tetragonal dysprosium arsenate (I41/amd); r2SCAN meta-GGA; αe 1.98; electron polaron stabilization energy 124 meV; polaron effective mass m*p (electron) 0.67 m₀; effective LO phonon energy ħω_LO 61 meV
NaZn2(HPO4)(PO4) (P-1); r2SCAN meta-GGA; αe 2.79; electron polaron stabilization energy 163 meV; polaron effective mass m*p (electron) 0.91 m₀; Fröhlich electron-phonon coupling parameter for holes 10.5; effective LO phonon energy ħω_LO 56 meV
rhombohedral ordered Cd0.2Zn0.8Se (R3m); r2SCAN meta-GGA; αe 0.386; electron polaron stabilization energy 11 meV; polaron effective mass m*p (electron) 0.13 m₀; Fröhlich electron-phonon coupling parameter for holes 1.13; polaron binding energy Ep (holes) 34 meV
orthorhombic CaIn2Se4 (Cccm); r²SCAN+rVV10 and r²SCAN; αe 1.39; electron polaron stabilization energy 35 meV; polaron effective mass m*p (electron) 0.57 m₀; Fröhlich electron-phonon coupling parameter for holes 1.42; polaron binding energy Ep (holes) 35 meV; hole polaron effective mass 0.78 m₀
Rb2SeCl6 (Fm-3m); r²SCAN+rVV10 and r²SCAN; αe 2.60; electron polaron stabilization energy 65 meV; polaron effective mass m*p (electron) 0.88 m₀; effective LO phonon energy ħω_LO 24 meV
orthorhombic digallium triselenide (Imm2); r²SCAN+rVV10 and r²SCAN; αe 0.428; electron polaron stabilization energy 11 meV; polaron effective mass m*p (electron) 0.17 m₀; Fröhlich electron-phonon coupling parameter for holes 1.05; polaron binding energy Ep (holes) 29 meV; hole polaron effective mass 1.1 m₀
orthorhombic zirconium tungstate phosphate; r2SCAN meta-GGA; αe 7.37; effective LO phonon energy ħω_LO 78 meV
orthorhombic dicopper oxide (Cmcm); r2SCAN meta-GGA; αe 0.367; electron polaron stabilization energy 17 meV; Fröhlich electron-phonon coupling parameter for holes 0.286; polaron binding energy Ep (holes) 14 meV; effective LO phonon energy ħω_LO 46 meV
orthorhombic NbPt2Sn2Y (Pmn21); r2SCAN meta-GGA; αe 0.237; electron polaron stabilization energy 5.1 meV; polaron effective mass m*p (electron) 0.79 m₀; Fröhlich electron-phonon coupling parameter for holes 0.287; polaron binding energy Ep (holes) 6.1 meV; hole polaron effective mass 0.95 m₀
tetragonal aluminium tantalate (I41md); r2SCAN meta-GGA; αe 3.19; electron polaron stabilization energy 276 meV; polaron effective mass m*p (electron) 3.0 m₀; Fröhlich electron-phonon coupling parameter for holes 3.45; polaron binding energy Ep (holes) 302 meV; hole polaron effective mass 3.8 m₀
orthorhombic Ag2S3Si (Cmc21); r2SCAN meta-GGA; αe 0.635; electron polaron stabilization energy 19 meV; polaron effective mass m*p (electron) 0.27 m₀; Fröhlich electron-phonon coupling parameter for holes 1.53; polaron binding energy Ep (holes) 47 meV; effective LO phonon energy ħω_LO 29 meV
Ag2In2SiS6 (Cc); r2SCAN meta-GGA; αe 0.861; electron polaron stabilization energy 22 meV; polaron effective mass m*p (electron) 0.28 m₀; Fröhlich electron-phonon coupling parameter for holes 1.88; polaron binding energy Ep (holes) 48 meV; hole polaron effective mass 1.6 m₀
monoclinic Ge2O6Sn (C2/c); r2SCAN meta-GGA; αe 1.59; electron polaron stabilization energy 104 meV; polaron effective mass m*p (electron) 0.47 m₀; Fröhlich electron-phonon coupling parameter for holes 5.18; polaron binding energy Ep (holes) 357 meV; effective LO phonon energy ħω_LO 64 meV
tetragonal BiLaO2Te (I4mm); r2SCAN meta-GGA; αe 1.10; electron polaron stabilization energy 33 meV; polaron effective mass m*p (electron) 0.27 m₀; Fröhlich electron-phonon coupling parameter for holes 2.45; polaron binding energy Ep (holes) 75 meV
rhombohedral BBr2O3RbZn2 (R32); r2SCAN meta-GGA; αe 2.73; electron polaron stabilization energy 90 meV; polaron effective mass m*p (electron) 0.76 m₀; Fröhlich electron-phonon coupling parameter for holes 7.34; effective LO phonon energy ħω_LO 32 meV
orthorhombic Ba2HfMgS5 (Cmc21); r²SCAN+rVV10 and r²SCAN; αe 2.47; electron polaron stabilization energy 72 meV; Fröhlich electron-phonon coupling parameter for holes 3.40; polaron binding energy Ep (holes) 98 meV
monoclinic GaO2PS2 (C2); r2SCAN meta-GGA; αe 1.68; electron polaron stabilization energy 92 meV; polaron effective mass m*p (electron) 0.97 m₀; Fröhlich electron-phonon coupling parameter for holes 2.28; polaron binding energy Ep (holes) 125 meV; hole polaron effective mass 2.0 m₀
rock-salt KCl (Fm-3m); r²SCAN+rVV10 and r²SCAN; αe 3.24; electron polaron stabilization energy 92 meV; polaron effective mass m*p (electron) 0.88 m₀; Fröhlich electron-phonon coupling parameter for holes 7.88; effective LO phonon energy ħω_LO 27 meV
CaYAl3O7 (P21); r2SCAN meta-GGA; αe 2.80; electron polaron stabilization energy 166 meV; polaron effective mass m*p (electron) 0.89 m₀; effective LO phonon energy ħω_LO 57 meV
cubic Ca6Se8Zr (Fm-3m); r²SCAN+rVV10 and r²SCAN; αe 1.88; electron polaron stabilization energy 61 meV; polaron effective mass m*p (electron) 1.1 m₀; Fröhlich electron-phonon coupling parameter for holes 1.90; polaron binding energy Ep (holes) 62 meV; hole polaron effective mass 1.4 m₀
SrCuScTeS2 (Cmcm); r2SCAN meta-GGA; αe 1.88; electron polaron stabilization energy 57 meV; polaron effective mass m*p (electron) 1.5 m₀; Fröhlich electron-phonon coupling parameter for holes 1.42; polaron binding energy Ep (holes) 43 meV; hole polaron effective mass 0.66 m₀
SrAg2SiS4 (I222); r2SCAN meta-GGA; αe 1.25; electron polaron stabilization energy 31 meV; polaron effective mass m*p (electron) 0.36 m₀; Fröhlich electron-phonon coupling parameter for holes 1.52; polaron binding energy Ep (holes) 38 meV; hole polaron effective mass 0.57 m₀
triclinic NaO8PrSe2 (P-1); r2SCAN meta-GGA; αe 3.08; electron polaron stabilization energy 147 meV; polaron effective mass m*p (electron) 1.1 m₀; Fröhlich electron-phonon coupling parameter for holes 9.01; effective LO phonon energy ħω_LO 46 meV
Ag2PbO2 (C2/c); r2SCAN meta-GGA; αe 0.890; electron polaron stabilization energy 35 meV; polaron effective mass m*p (electron) 0.64 m₀; Fröhlich electron-phonon coupling parameter for holes 1.28; polaron binding energy Ep (holes) 52 meV; hole polaron effective mass 1.5 m₀